PET-OMat-S (machine-learned potential) gives YbKSe<sub>2</sub> (No. 194) a unit cell volume of 229.2 Å³ and a number of formula units Z of 2.
PBE+U predicts that FeVPr<sub>2</sub>O<sub>6</sub> (No. 14) has a volume of the conventional unit cell (Z = 2) of 248.4 Å³.
r²SCAN+rVV10 predicts that InScMnTe<sub>3</sub> (No. 63) has a unit cell volume (Z = 4) of 697.9 Å³ and a volume per atom of 29.08 Å³.
GGA-PBE predicts that Nb<sub>3</sub>Zr<sub>2</sub>CN<sub>4</sub> (No. 71) has a unit cell volume (Z = 2) of 229.1 Å³.